Calculated properties

With RPBE, we obtain for a (0001)-oriented surface of 1T-platinum ditelluride a DFT-RPBE adsorption energy E_ads of O of 2.29 eV.